Calculated properties

Formula & Space group & Method & Refractive index at long wavelengths & Electronic permittivity & Refractive index at 589 nm & Birefringence at long wavelengths & Birefringence at 589 nm & Abbe number \\
\hline
LiNbO6Te & R3 & r²SCAN shifted to the HSE06 gap & 2.09 & 4.38 & 2.16 & 0.010 & 0.013 & 24 \\
C14H12N2S4 & P21/c & r²SCAN+rVV10 shifted to the HSE06 gap & 1.89 & 3.59 & 1.95 & 0.293 & 0.345 & 20 \\